Computed values

Q: What does r2SCAN+rVV10 give for R-3m Bi2Se3(0001) on P-42_1m BaSe3(100)?
A: The work of separation is 0.33 J/m², the shortest distance across is 3.14 Å and the interface dipole is -0.19 eV.

Task: estimate the r2SCAN+rVV10 result for Fm-3m BaO(100) on I4mm BaSrTi2O6(110) [perovskite (100)].
Answer: work of separation 3.03 J/m², shortest distance across 1.96 Å and interface dipole -2.99 eV